Computed values

Measurements on CaO2 (tetragonal, I4/mmm) find a refractive index of 1.895 (at 589 nm).
Task: estimate the HSE06 result for calcium peroxide (Pna21, #33).
Answer: electronic permittivity 3.00, refractive index 1.73, birefringence 0.065, reflectance below the gap 0.072 and electronic polarisability 3.55 Å³ per formula unit

Q: What does r2SCAN give for GaInAg2S4 (I-4, #82)?
A: The electronic permittivity is 6.40, the ionic permittivity is 2.98, the refractive index is 2.53, the birefringence is 0.031, the reflectance below the gap is 0.188 and the electronic polarisability is 28.3 Å³ per formula unit.

Task: estimate the r2SCAN result for LaBSe3 (Pna21, #33).
Answer: electronic permittivity 6.93, ionic permittivity 8.97, refractive index 2.63, birefringence 0.127, reflectance below the gap 0.202 and electronic polarisability 19.3 Å³ per formula unit

Q: What does HSE06 give for kagome-staircase nickel orthovanadate?
A: The electronic permittivity is 4.71, the refractive index is 2.17, the birefringence is 0.024, the reflectance below the gap is 0.136 and the electronic polarisability is 18.3 Å³ per formula unit.

Q: What does HSE06 give for cubic rubidium cadmium trifluoride?
A: The electronic permittivity is 2.22, the refractive index is 1.49, the birefringence is 0.000, the reflectance below the gap is 0.039 and the electronic polarisability is 5.94 Å³ per formula unit.

Q: What does HSE06 give for CuBSeS (Cc, #9)?
A: The electronic permittivity is 7.40, the refractive index is 2.72, the birefringence is 0.088, the reflectance below the gap is 0.214 and the electronic polarisability is 10.0 Å³ per formula unit.

Q: What does r²SCAN and HSE06 give for Li2Cu2TeO6 (C2/m)?
A: The electronic permittivity is 3.60, the ionic permittivity is 7.94, the refractive index is 1.90, the birefringence is 0.378, the reflectance below the gap is 0.096 and the electronic polarisability is 13.1 Å³ per formula unit.

Q: What does r2SCAN give for MgLa2SiO6 (R-3, #148)?
A: The electronic permittivity is 4.36, the ionic permittivity is 20.3, the refractive index is 2.09, the birefringence is 0.017, the reflectance below the gap is 0.124 and the electronic polarisability is 14.0 Å³ per formula unit.